First-principles data

Within r2SCAN, MnBeCsS₃ [Cmcm, orthorhombic] is found to have a nearest neighbours (Be–S) of 2.12 Å, a nearest neighbours (Mn–S) of 2.40 Å and a nearest neighbours (Cs–S) of 3.39 Å.

Rh₃TaTi₂ [P2/m, monoclinic] was studied in r2SCAN, where its nearest neighbours (Ti–Rh) equals 2.62 Å and its nearest neighbours (Ta–Rh) equals 2.73 Å.

Within r2SCAN+rVV10, KCe2Ag3S6 [C2/m] is found to have a nearest neighbours (Ag–S) of 2.45 Å, a nearest neighbours (Ce–S) of 2.61 Å and a nearest neighbours (K–S) of 3.09 Å.

Within r2SCAN+U, Ba2Cu2CoAmO7 [Pmmm] is found to have a nearest neighbours (Co–O) of 1.83 Å, a nearest neighbours (Cu–O) of 1.93 Å, a nearest neighbours (Am–O) of 2.40 Å and a nearest neighbours (Ba–O) of 2.76 Å.

Within r2SCAN, ZnY₅Se₄ [I4/m, tetragonal] is found to have a nearest neighbours (Y–Zn) of 2.82 Å and a nearest neighbours (Y–Se) of 2.88 Å.

SnAuBa₂ [P2₁/m, monoclinic] was studied in r2SCAN, where its nearest neighbours (Au–Sn) equals 2.92 Å and its nearest neighbours (Ba–Au) equals 3.43 Å.

Sn₅In₆Mg [Cmmm, orthorhombic] was studied in r2SCAN, where its nearest neighbours (Mg–Sn) equals 3.21 Å, its nearest neighbours (In–Sn) equals 3.24 Å, its nearest neighbours (Mg–In) equals 3.26 Å and its nearest neighbours (Sn–Sn) equals 3.29 Å.

Within r2SCAN+rVV10, CuK₂Cl₃F [Amm2, orthorhombic] is found to have a nearest neighbours (Cu–F) of 1.92 Å, a nearest neighbours (Cu–Cl) of 2.23 Å and a nearest neighbours (K–F) of 2.78 Å.